Simulation summary

We ran r²SCAN+rVV10 on the trigonal HfS2 (0001)/cubic Li2S (111) interface and found that its interface separation energy is 0.31 J/m2, its minimum atom–atom distance between film and substrate is 2.76 Å and its interface dipole (ID) is 0.85 eV. We ran r²SCAN+rVV10 on K2OsBr6 [I4/mmm] and found that its maximum integrated spin magnetization within an atomic sphere is 1.23 μ_B.